With r2SCAN with HSE06 band edges, we obtain for hydrogen at an interstitial site (Hᵢ) in RhSbAs (P2₁/c, no. 14) (in the growth environment that most promotes this defect) a defect formation energy of the +1 charge state for EF at the valence band edge of 1.16 eV, a defect formation energy of the 0 charge state for EF at the valence band edge of 1.74 eV and a defect formation energy of the -1 charge state for EF at the valence band edge of 3.08 eV.
Calculations on Zn₃Pt₄Ca₂ (Cmce, no. 64) with r²SCAN (remark: metallic, and in good metals electrons carry most of the heat) yield a K/μ of 2.96, a speed of longitudinal sound waves of 3.98 km/s, a S-wave velocity VS of 1.92 km/s, an average elastic wave velocity vm of 2.16 km/s, a T_Debye of 247 K and an amorphous limit of the lattice thermal conductivity of 0.64 W/m-K.
Calculations on a magnesium-for-lithium substitution (Mg_Li) in monoclinic Li₃BN₂ (4e position (0.24, 0.21, 0.31), grown under conditions most conducive to this defect) with r2SCAN with HSE06 band edges yield a defect formation energy at mid-gap of -0.16 eV.
Calculations on Immm Ti3B4(001) on P-4m2 InGaSb2(100) [zincblende (110)] with r2SCAN+rVV10 (remark: this method failed a lab check: work of separation) yield an interfacial work of separation of 1.99 J/m^2.
With HSE, we obtain for Al₃LaC₃ (R3m, no. 160) a calculated energy gap of 1.05 eV.
With r2SCAN with HSE06 band edges, we obtain for antisite tin on the zinc sublattice (Sn_Zn) in stannite SnZnCu₂Se₄ (remark: further charges may be stable) an E(2+/+) - E_VBM of 0.35 eV and an E_CBM - E(2+/+) of 0.26 eV.
With HSE, we obtain for Rh₂B (P4₂/mnm, no. 136) a largest site-resolved magnetic moment of 0.45 μB and a μ_0M_s of 0.30 T.
With r²SCAN, we obtain for Ca2BiTaO6 (Cmc21) a rigidity modulus of 27.4 GPa, an elastic modulus of 71.5 GPa, a Poisson's ratio σ of 0.30, a volumetric mass density of 6.09 g/cm^3, a bulk modulus of elasticity of 55.3 GPa and a universal anisotropy index (5G_V/GR + KV/KR − 6) of 2.3.